In the lab, BaTaS3 (P63/mmc) shows a density of 5.8 g/cm³ (hexagonal, BaVS3 type). Calculations on BaTaS3 (P6_3/mmc) with r2SCAN yield an energy above the ground-state hull of 14 meV atom⁻¹, a cohesive energy Ec of 5.53 eV atom⁻¹, a N(EF) of 0.23 per eV per atom, a bare Sommerfeld coefficient of 2.75 mJ/(mol K²), a ρ of 5.82 g/cc and a SOC-corrected formation energy of -1.753 eV atom⁻¹.